When C11H15CuCl2N2O2 (P1) is calculated with PET-MAD-S 1.6+D3(BJ) (machine-learned potential), the volume of the unit cell (33 atoms) is 318.1 Å³.